DFT results

We ran r2SCAN+rVV10 on Y2BaTe4 (I-42d) and found that its shear modulus G is 15 GPa and its tensile modulus is 30 GPa.

When La2Au6Sn (P-3m1) is calculated with r2SCAN meta-GGA (remark: metallic, and in good metals electrons carry most of the heat), the ratio of bulk modulus to shear modulus is 5.11, the longitudinal sound velocity is 3.07 km s⁻¹, the transverse acoustic velocity is 1.21 km s⁻¹, the average sound velocity is 1.37 km s⁻¹, the θD is 144 K and the minimum phonon thermal conductivity is 0.38 W/(m·K).

We ran r2SCAN meta-GGA on Ni4Mn (I4/m) and found that its unscreened Drude ħω_p is 5.58 eV, its smallest principal value of unscreened ħω_p is 5.53 eV, its lowest plasmon frequency is 11.58 eV, its plasmonic quality factor −ε1/ε2 at 633 nm is 0.43, its percentage of solar radiation absorbed by an opaque slab is 33 % and its light transmittance τv of a 10 nm layer is 20 %.

We ran r2SCAN meta-GGA on CuIr2Zr3 (Cmmm) and found that its CIE 1976 lightness is 74, its CIELAB a* is 6, its yellowness (b*) is 16 and its CIELAB chroma C* is 17.